According to r2SCAN+rVV10, monoclinic Ba4SeS3 (space group P2/m) has a Ba–S nearest-neighbor distance of 3.16 Å and a Ba–Se nearest-neighbor distance of 3.24 Å.
At the r2SCAN+U level, monoclinic MnScF7 (space group P21) shows a Mn–F nearest-neighbor distance of 1.74 Å and a Sc–F nearest-neighbor distance of 2.01 Å.
At the r²SCAN level, rhombohedral GaPO4 (space group R-3) shows a P–O nearest-neighbor distance of 1.51 Å and a Ga–O nearest-neighbor distance of 1.80 Å.
At the r²SCAN level, hexagonal Y10FeCd3 (space group P63/mmc) shows an Y–Fe nearest-neighbor distance of 2.75 Å and an Y–Cd nearest-neighbor distance of 3.10 Å.
According to r2SCAN+rVV10, Zn3(PO4)2·8H2O (space group C2/m) has a H–O nearest-neighbor distance of 0.98 Å, a P–O nearest-neighbor distance of 1.54 Å and a Zn–O nearest-neighbor distance of 2.01 Å.
At the r2SCAN+rVV10 level, trigonal Y3PTe2 (space group P-3m1) shows an Y–P nearest-neighbor distance of 2.80 Å and an Y–Te nearest-neighbor distance of 3.05 Å.
At the r²SCAN level, tetragonal Ca2Pt4AuGa3 (space group P-4m2) shows a Pt–Ga nearest-neighbor distance of 2.42 Å, a Pt–Au nearest-neighbor distance of 2.70 Å and a Ca–Pt nearest-neighbor distance of 3.07 Å.
According to r²SCAN, AgWO4 (space group P2/c) has a W–O nearest-neighbor distance of 1.80 Å and an Ag–O nearest-neighbor distance of 2.10 Å.
At the r2SCAN+rVV10 level, monoclinic HfBr2Cl6 (space group C2/c) shows a Hf–Cl nearest-neighbor distance of 2.31 Å and a Br–Cl nearest-neighbor distance of 2.36 Å.
According to r2SCAN+rVV10, orthorhombic Cs2AgHgCl5 (space group Cmc21) has an Ag–Cl nearest-neighbor distance of 2.47 Å, a Hg–Cl nearest-neighbor distance of 2.50 Å and a Cs–Cl nearest-neighbor distance of 3.35 Å.
At the r2SCAN+rVV10 level, monoclinic Cs3BAs2 (space group C2/c) shows a B–As nearest-neighbor distance of 1.87 Å and a Cs–B nearest-neighbor distance of 3.40 Å.
At the r²SCAN level, trigonal NiZr3S6 (space group P-31c) shows a Ni–S nearest-neighbor distance of 2.45 Å and a Zr–S nearest-neighbor distance of 2.55 Å.